triclinic MgCdS2 (P1, no. 1) | DFT-r2SCAN | shear modulus of elasticity: 18.9 GPa | Young's modulus E: 51.0 GPa | transverse contraction ratio: 0.35 | calculated density: 3.57 g/cc | bulk modulus: 57.1 GPa | universal anisotropy factor AU: 1.1